DFT results

Task: estimate the DFT (r2SCAN) result for KHBr2 (P63/mmc).
Answer: cell volume 291.1 Å³, number of atoms in the cell 8 and volume per atom 36.38 Å³

Q: What does DFT (r2SCAN) give for tetragonal Ta$_{3}$Au$_{4}$ (#139)?
A: The cell volume (14 atoms) is 244.0 Å³.

Task: estimate the DFT (r2SCAN) result for triclinic Ag$_{2}$HgGeS$_{2}$TeSe (#1).
Answer: cell volume (Z = 1) 206.4 Å³

Task: estimate the MACE-MPA-0 (machine-learned potential) result for orthorhombic V$_{2}$CrSi$_{6}$ (#21).
Answer: cell volume 222.8 Å³, number of formula units Z 2 and volume per atom 12.38 Å³

Task: estimate the DFT (PBEsol) result for cubic Si$_{2}$C (#227).
Answer: cell volume (Z = 16) 525.5 Å³ and volume per atom 10.95 Å³

Task: estimate the PET-MAD-S 1.6 (machine-learned potential) result for orthorhombic RaAg$_{2}$Cl$_{6}$ (#71).
Answer: cell volume (18 atoms) 497.0 Å³

Task: estimate the DFT (PBE) result for orthorhombic Ta$_{2}$SiO$_{7}$ (#22).
Answer: cell volume (Z = 4) 589.2 Å³ and volume per atom 14.73 Å³

Q: What does r2SCAN+rVV10 give for orthorhombic HfGeTi$_{2}$Se$_{8}$ (#25)?
A: The cell volume is 292.9 Å³, the number of atoms in the cell is 12 and the volume per atom is 24.41 Å³.